## TaNi$_{5}$IrSi in P4/mmm
r2SCAN results
conventional cell volume (8 atoms): 94.32 Å³